r²SCAN run on Sm11Ni4In9 (space group Cmmm), neutral V_Sm, site 4i at 0 0.16 0, Sm-rich finished: unrelaxed formation energy = 2.08 eV, change of net moment without 4f moments = 0.0 μB